First-principles data

DFT-r2SCAN run on (010)-oriented PdSn₄O₁₀ surface (#31) finished: surface energy = 1.40 J/m²
DFT-r2SCAN run on (100)-oriented LaCo₂AsN surface (#63), LaCo₂AsN termination above LaCo₂AsN finished: surface energy = 1.49 J/m²
DFT-r2SCAN run on Ta6S (C2/c), (001) surface, ending in TaS over Ta finished: surface energy = 1.92 J/m²
DFT-r2SCAN run on (210)-oriented ScZrFe₄ surface (#216) finished: surface energy = 2.40 J/m²
DFT-PBEsol run on (100)-oriented Cd₂HgS₃ surface (#36), 12.4 Å film finished: surface energy = 0.37 J/m²
DFT-r2SCAN run on (112̄3)-oriented CsMg(BF₄)₃ surface (#148) finished: surface energy = 0.38 J/m²
DFT-r2SCAN run on (110)-oriented In₂SbSe surface (#123) finished: surface energy = 0.27 J/m²
DFT-r2SCAN run on ScAsO4 (Cmcm), (112) surface, ending in O over O finished: surface energy = 0.68 J/m²
DFT-r2SCAN run on (110)-oriented ordered Ge₀.₅Si₀.₅B₃ surface (#74) finished: surface energy = 2.19 J/m²
DFT-r2SCAN run on (001)-oriented ordered Mn₂Ge₀.₅Si₀.₅ surface (#99) finished: surface energy = 1.20 J/m²
WC run on (101)-oriented Sc₃CuAl₂ surface (#123), 15.3 Å film (remark: doubtful: it includes the strain energy of another functional's geometry) finished: surface energy = 1.67 J/m²
DFT-r2SCAN run on Ni3GaSb (P-6m2), (10-11) surface, no spin finished: surface energy = 1.61 J/m²
r²SCAN+rVV10 run on (401̄)-oriented Ga(NO₂)(NO₃)₄ surface (#5) (remark: may be polar) finished: surface energy = 0.28 J/m²
r²SCAN+rVV10 run on (0001)-oriented TlBO₂ surface (#167) finished: surface energy = 0.23 J/m²
DFT-r2SCAN run on (010)-oriented ordered Hf₀.₉₃₇₅Ti₀.₀₆₂₅O₂ surface (#8) finished: surface energy = 1.39 J/m²
r²SCAN+rVV10 run on (103)-oriented Fe₂Zn surface (#139) finished: surface energy = 2.23 J/m²
r²SCAN+rVV10 run on (010)-oriented GeS₂ surface (#72) finished: surface energy = 0.13 J/m²
DFT-r2SCAN run on Ti4MnC5 (I4/m), (310) surface finished: surface energy = 1.74 J/m²
DFT-r2SCAN run on (112̄0)-oriented Ag₃Cu₂Al₃ surface (#160), 7.1 Å film finished: surface energy = 1.09 J/m²
DFT-r2SCAN run on (112̄1)-oriented RbNi₂In₉ surface (#191), no spin finished: surface energy = 0.56 J/m²
DFT-r2SCAN run on (011)-oriented Li₃SrPd surface (#11) finished: surface energy = 0.47 J/m²
DFT-r2SCAN run on (011)-oriented MoMn₄C₂ surface (#4) finished: surface energy = 2.11 J/m²
DFT-r2SCAN run on (0001)-oriented Zr₃Au₂N₂ surface (#194) finished: surface energy = 1.10 J/m²
DFT-r2SCAN run on (121)-oriented YAlO₃ perovskite surface finished: surface energy = 1.66 J/m²
DFT-r2SCAN run on (120)-oriented orthorhombic InS surface (#58) finished: surface energy = 0.56 J/m²
DFT-r2SCAN run on (101̄1)-oriented SnVO₂ surface (#166), a half-occupied layer of Sn termination above O finished: surface energy = 0.75 J/m²
DFT-r2SCAN run on (100)-oriented SrCuSeF surface (#129), SrCuSeF termination above SrCuSeF finished: surface energy = 0.65 J/m²
DFT-r2SCAN run on (103)-oriented BiZr₂O₂ surface (#139), O termination above Zr finished: surface energy = 0.94 J/m²
DFT-PBEsol run on (001)-oriented Sr₂NF surface (#227), 7.9 Å film finished: surface energy = 0.52 J/m²
DFT-r2SCAN run on (001)-oriented V₂SiO₅ surface (#70) (remark: may be polar) finished: surface energy = 2.21 J/m²
DFT-r2SCAN run on Pd15Cu4Cd (P4/mmm), (113) surface finished: surface energy = 1.60 J/m²
BEEF-vdW run on Sc3Co2Pd (P4/mmm), (110) surface, 8.9 Å film (remark: doubtful: it includes the strain energy of another functional's geometry) finished: surface energy = 1.58 J/m²